Simulation summary

r2SCAN run on V9Se8 [P1] finished: average partial charge on vanadium by Bader partitioning = 0.95 e, average partial charge on selenium by Bader partitioning = -1.07 e
rSCAN run on MgZrRuRh [#216] finished: atomic volume = 16 Å³/atom
HSE06 run on Ga4BAs5 [I-4m2], -1% uniaxial strain along [100] (remark: without LO-TO splitting) finished: highest optical phonon frequency at Γ = 591 cm⁻¹
PET-OMAD-S (machine-learned potential) run on WGeSi [Fdd2] finished: formation energy = -0.1 eV atom⁻¹
HSE06 run on RaSr2CoO5 [#140] finished: calculated band gap E_g = 1.6 eV
r2SCAN run on β-Ga2O3 [#12], interstitial Mg diffusion, charge state +2 finished: ΔE_m ([0 1 0] direction) = 0.62 eV, two-dimensional migration barrier ΔE_m in the (2 0 -1) plane (upper limit) = 0.87 eV, upper bound on the 3D migration barrier = 0.95 eV
r2SCAN run on Ag2Cr3SbS8 [#166] finished: average Bader volume of Ag = 21.2 Å^3, average Bader volume of Cr = 9.9 Å^3, average Bader volume of Sb = 15.8 Å^3, average Bader volume of S = 23.3 Å^3
r2SCAN run on YAlGeO5 [#55] finished: formation energy = -3.0 eV atom⁻¹
r2SCAN run on Li3AgNp2S6 [#12] finished: conduction-band effective mass along b = 5.2 mₑ, effective electron mass at 4° to the c direction = 24 mₑ
r2SCAN+U run on CuO [#15] finished: crystallographic density D_x = 6.22 g/cm³, energy relative to the most stable decomposition products = -153 meV/atom [experimental value: CuO (tenorite, C2/c): density 6.4 g/cm³]
r2SCAN+rVV10 run on AgAuSn2Te4 [#10] finished: unscreened Drude ħω_p = 5.01 eV, minimum unscreened ħω_p over polarizations = 4.93 eV, lowest bulk plasmon energy = 15.09 eV, absorptance averaged over the solar spectrum in the opaque limit = 41 %, T_vis of a 10 nm film = 15 %, hyperbolic spectral bandwidth Δ(ħω) = 0.00 eV
r2SCAN+rVV10 and r2SCAN run on BaZnSnS4 [#43] finished: max. longitudinal piezo coefficient e = 0.03 C m⁻², largest longitudinal piezoelectric charge coefficient = 0.6 pC/N, highest shear-mode piezoelectric charge coefficient = 1.9 pC/N, abs(d_h) = 0.2 pC/N, maximum longitudinal piezoelectric voltage coefficient = 7.8 mV m/N, largest squared thickness coupling factor = 0.0 %
r2SCAN+rVV10 run on Y4GaGeTe2 [#10] finished: DOS at E_F with SOC = 0.51 per eV per atom
r2SCAN+rVV10 run on Cs5OBrCl2 [Immm] finished: a-axis hole effective mass = 0.32 mₑ
r2SCAN run on Sc4FeSe [Pnma] finished: DOS at the Fermi level = 0.64 per eV per atom
MACE-MPA-0 (machine-learned potential) run on ordered Hg0.2Zn0.8Te [#156] finished: lowest zone-centre optic mode frequency (negative when imaginary) = 14.56 cm⁻¹
r2SCAN+rVV10 run on 1L-α-In2Se3 (tetrahedral indium down)/tungsten disilicide (110) interface (remark: the sheet didn't stay whole) finished: W_ad (unrelaxed) = 1.60 J m⁻², vertical separation d_z at the interface = 2.47 Å, WF of the contact = 4.29 eV, VL shift on addition of the two-dimensional layer = 0.945 eV
r2SCAN run on AlSnIrO6 [#163] finished: energy above the convex hull = 84 meV/atom, cohesive energy = 5.24 eV atom⁻¹, crystallographic density D_x = 7.64 g/cm³, formation energy with SOC = -1.804 eV atom⁻¹
r2SCAN run on BaMg5Au2 [#71] finished: calculated band gap E_g = 0.0 eV
r2SCAN+rVV10 run on BiOS [I4/mmm] (remark: elastically unstable) finished: crystallographic density D_x = 7.64 g/cm³
r2SCAN with HSE06 band edges run on monoclinic strontium yttrium fluoride SrYF₅ [C2/c, No. 15], Mn substituting for Y finished: (-2/-1) charge transition level above the VBM = 9.43 eV, (-2/-1) charge transition level below the CBM = 0.06 eV
r2SCAN run on In2TeO6 [P42/mnm], (201) surface finished: surface energy γ = 1.4 J m⁻²
r2SCAN run on Sc4Nb2Sn3C3 [#15] finished: ω_p = 3.34 eV, rms band velocity at the Fermi level = 4.53 ×10⁵ m/s, bulk resistivity × electron mean free path = 21.9 ×10⁻¹⁶ Ω m², minimum unscreened plasma frequency = 2.03 eV, plasma frequency along the direction where it is highest = 3.84 eV, ρ × λ (best axis) = 17.3 ×10⁻¹⁶ Ω m²
GW (G0W0@r2SCAN) run on HfZrO4 [P-4m2] finished: calculated minimum direct energy gap = 6.46 eV, QP weight at the VBM = 0.78, Z(CBM) = 0.82, calculated band-gap energy (incl. SOC) = 6.38 eV, calculated minimum direct band gap with spin-orbit coupling = 6.46 eV